Computed values

Crystal  Space group  System  Method  Remark  Result
Co3AuSb12  R-3, #148  -  HSE06  -  calculated band gap in one spin channel 0.69 eV
CsCl-type PdIn  -  -  GGA-PBE  -  longitudinal sound speed c_l 3.81 km s⁻¹; transverse sound velocity 1.66 km s⁻¹; Debye temperature θ_D 209 K
TlCu3O2  P2, #3  -  GGA-PBEsol  without LO-TO splitting  ω_max(Γ) 719 cm⁻¹
GaCrVO6  P4_2nm, #102  -  r2SCAN+U  -  V_zz(Ga) -1.05 ×10²¹ V/m²; gallium electric field gradient (EFG) asymmetry parameter 0.80; Ga quadrupolar coupling constant C_Q (absolute value) 4.34 MHz; highest-frequency Ga NQR line 2.39 MHz; V_zz(Cr) -6.47 ×10²¹ V/m²; chromium electric field gradient (EFG) asymmetry parameter 0.84
HfSiO4 (hafnium silicate)  I4_1/amd, #141  Mo-on-Si substitution  DD-RSH-CAM  -  zero-phonon line energy E_ZPL for capture of an electron by the defect with charge +1 4.57 eV; relaxation energy for electron capture in charge state +1 1.29 eV; ⟨ħω⟩ (e⁻ capture, initial q = +1) 99 meV; Huang–Rhys factor S (lower bound, electron capture, q = +1) 13.0; classical barrier for electron capture by multiphonon emission at a center of charge +1 2.09 eV; emission peak energy for radiative electron capture in charge state +1 3.28 eV
ordered MoTe0.5SeS0.5  P3m1, #156  electrons as charge carriers  HSE06 + SOC  -  thermoelectric power at 300 K and a carrier density of 1e+19 cm⁻³ 20 uV/K; thermoelectric power at 300 K and a carrier density of 1e+20 cm⁻³ 15 uV/K
BaPdS2  Cmcm, #63  Co-on-Pd substitution, in the growth limit that most favours this defect  r2SCAN+rVV10 with HSE06 band edges  further charges may be stable  E_form at the VBM (q = +1) -0.39 eV; E_form at the VBM (q = 0) 0.22 eV; E_form at the VBM (q = -1) 2.17 eV
ordered Sn0.5Ge0.5Se2  P-42c, #112  -  r2SCAN+rVV10 and r2SCAN  -  average LO phonon energy 19 meV
hafnium lead carbide MAX phase  -  P-on-C substitution, 1 in every 8 substituted  HSE06  doubtful  energy of substitution 0.45 eV
Au4InSb3  P-6m2, #187  -  r2SCAN+rVV10  -  crystal density 11.45 g/cm^3; energy above the lowest-energy combination of other phases 43 meV per atom; cohesive energy of the solid 3.34 eV/atom; D(E_F) 0.35 per eV per atom
FrAg3O2  P-3m1, #164  -  r2SCAN+rVV10  -  calculated direct band gap 1.75 eV; calculated SOC-corrected band gap 1.53 eV; calculated SOC-corrected minimum direct gap 1.72 eV
SrCu2(BO3)2 (SCBO)  I4/mcm, #140  (0 0 1) surface, half a layer of Sr termination above Cu2B2O6  r²SCAN  -  Δz of surface Sr (positive away from the slab center) -0.22 Å
TiV2S7  P2_1/m, #11  -  r2SCAN+rVV10  the magnetic order is undecided  maximum on-site magnetic moment 1.27 Bohr magnetons; absolute DOS spin polarization at E_F 97 %
Mo3AlGe5  C2  -  r²SCAN  -  crystal density 8.36 g/cm^3; energy above the lowest-energy combination of other phases 32 meV per atom; cohesive energy of the solid 4.58 eV/atom; D(E_F) 0.36 per eV per atom
I4/mmm Ba2ZrS4(001) with a Fm-3m Ag(111) overlayer  -  -  r2SCAN+rVV10 with HSE06 band edges  this method failed a lab check: a barrier's change between two metals on one substrate  Φ_Bn -0.607 eV; Φ_Bp 1.97 eV
Tl2PbMo2O8  R-3m, #166  -  r²SCAN  -  Mo quadrupolar coupling constant C_Q (absolute value) 2.04 MHz; highest-frequency Mo NQR line 0.611 MHz